First-principles data

When CoRh2Te4 (space group C2/m) is calculated with r²SCAN, the average Bader volume of Co is 12.3 Å³, the average Bader volume of Rh is 17.6 Å³ and the average Bader volume of Te is 26.7 Å³.
We ran r2SCAN+U on Cs4Pu3O10 (space group P-1) and found that its average Bader volume of Cs is 31.4 Å³, its average Bader volume of Pu is 15.0 Å³ and its average Bader volume of O is 14.6 Å³.
We ran r²SCAN on orthorhombic Y$_3$BiO$_6$ (space group Cmc2$_1$) and found that its average Bader volume of Y is 12.6 Å³, its average Bader volume of Bi is 19.9 Å³ and its average Bader volume of O is 14.5 Å³.
When triclinic C$_{20}$H$_{24}$As$_2$Cl$_2$O$_4$S$_4$ (space group P$\bar{1}$) is calculated with r2SCAN+rVV10, the average Bader volume of C is 9.0 Å³, the average Bader volume of H is 6.4 Å³, the average Bader volume of As is 21.9 Å³, the average Bader volume of O is 13.8 Å³, the average Bader volume of S is 28.3 Å³ and the average Bader volume of Cl is 33.7 Å³.
We ran r²SCAN on cubic Zr$_3$Al$_2$O (space group P4$_1$32) and found that its average Bader volume of Zr is 16.5 Å³, its average Bader volume of Al is 19.9 Å³ and its average Bader volume of O is 10.7 Å³.
We ran r2SCAN+rVV10 on triclinic C$_9$H$_{18}$Cl$_4$N$_3$O$_2$P$_3$ (space group P$\bar{1}$) and found that its average Bader volume of C is 8.2 Å³, its average Bader volume of H is 6.8 Å³, its average Bader volume of P is 4.0 Å³, its average Bader volume of O is 14.8 Å³, its average Bader volume of N is 18.9 Å³ and its average Bader volume of Cl is 32.2 Å³.
We ran r²SCAN on hexagonal YNi$_3$Al$_2$ (space group P6/mmm) and found that its average Bader volume of Y is 15.0 Å³, its average Bader volume of Ni is 18.8 Å³ and its average Bader volume of Al is 8.5 Å³.
We ran r²SCAN on Fr3LiF4 (space group C2/m) and found that its average Bader volume of Fr is 38.8 Å³, its average Bader volume of Li is 3.0 Å³ and its average Bader volume of F is 17.9 Å³.
When C14H15NO (space group Pc) is calculated with r2SCAN+rVV10, the average Bader volume of C is 10.1 Å³, the average Bader volume of H is 6.0 Å³, the average Bader volume of O is 16.8 Å³ and the average Bader volume of N is 15.4 Å³.
When tetragonal Pd$_{15}$ZnBi$_4$ (space group P4/mmm) is calculated with r²SCAN, the average Bader volume of Pd is 16.5 Å³, the average Bader volume of Zn is 11.7 Å³ and the average Bader volume of Bi is 18.6 Å³.
When hexagonal Zr$_5$Si$_3$Sb (space group P6$_3$/mcm) is calculated with r²SCAN, the average Bader volume of Zr is 15.7 Å³, the average Bader volume of Si is 24.5 Å³ and the average Bader volume of Sb is 23.9 Å³.
We ran r2SCAN+rVV10 on monoclinic C₇H₃BaNO₄ (space group #15) and found that its average Bader volume of Ba is 24.7 Å³, its average Bader volume of C is 8.1 Å³, its average Bader volume of O is 16.5 Å³, its average Bader volume of N is 14.4 Å³ and its average Bader volume of H is 5.9 Å³.
We ran r2SCAN+U on cubic Cs$_2$RbCeCl$_6$ (space group Fm$\bar{3}$m) and found that its average Bader volume of Cs is 46.8 Å³, its average Bader volume of Rb is 26.2 Å³, its average Bader volume of Ce is 19.6 Å³ and its average Bader volume of Cl is 40.7 Å³.
When CrSnIrO6 (space group P42nm) is calculated with r2SCAN+U, the average Bader volume of Cr is 7.6 Å³, the average Bader volume of Sn is 9.8 Å³, the average Bader volume of Ir is 11.5 Å³ and the average Bader volume of O is 11.5 Å³.
When tetragonal Nb$_2$Ru$_5$AlSi$_2$ (space group P4/mbm) is calculated with r²SCAN, the average Bader volume of Nb is 13.9 Å³, the average Bader volume of Ru is 18.5 Å³, the average Bader volume of Al is 5.6 Å³ and the average Bader volume of Si is 8.5 Å³.
We ran r²SCAN on tetragonal Zr$_2$Pt$_9$Au (space group P4/mmm) and found that its average Bader volume of Zr is 11.3 Å³, its average Bader volume of Pt is 17.2 Å³ and its average Bader volume of Au is 16.3 Å³.
When Ca2CoVO6 (space group P21/m) is calculated with r2SCAN+U, the average Bader volume of Ca is 11.1 Å³, the average Bader volume of Co is 7.5 Å³, the average Bader volume of V is 6.1 Å³ and the average Bader volume of O is 12.0 Å³.
When BaPdCu2Ga4 (space group R-3m) is calculated with r²SCAN, the average Bader volume of Ba is 29.1 Å³, the average Bader volume of Pd is 17.3 Å³, the average Bader volume of Cu is 15.6 Å³ and the average Bader volume of Ga is 18.5 Å³.
When monoclinic FrEuPS$_4$ (space group P2$_1$/m) is calculated with r2SCAN+rVV10, the average Bader volume of Fr is 41.5 Å³, the average Bader volume of Eu is 19.9 Å³, the average Bader volume of P is 9.8 Å³ and the average Bader volume of S is 30.4 Å³.
When orthorhombic Pd$_3$V$_2$S$_8$ (space group Pbam) is calculated with r²SCAN, the average Bader volume of Pd is 16.2 Å³, the average Bader volume of V is 8.6 Å³ and the average Bader volume of S is 23.2 Å³.
We ran r2SCAN+rVV10 on monoclinic KTl$_2$YCl$_6$ (space group P2$_1$/c) and found that its average Bader volume of K is 20.6 Å³, its average Bader volume of Tl is 31.8 Å³, its average Bader volume of Y is 13.8 Å³ and its average Bader volume of Cl is 33.9 Å³.
We ran r²SCAN on Na2PdP (space group Cmcm) and found that its average Bader volume of Na is 9.9 Å³, its average Bader volume of Pd is 27.7 Å³ and its average Bader volume of P is 33.6 Å³.
We ran r²SCAN on tetragonal SrCo$_2$Zn$_9$ (space group I4$_1$/amd) and found that its average Bader volume of Sr is 18.2 Å³, its average Bader volume of Co is 14.3 Å³ and its average Bader volume of Zn is 15.3 Å³.
When Zr2VRu5B2 (space group P4/mbm) is calculated with r²SCAN, the average Bader volume of Zr is 12.1 Å³, the average Bader volume of V is 9.7 Å³, the average Bader volume of Ru is 16.6 Å³ and the average Bader volume of B is 7.8 Å³.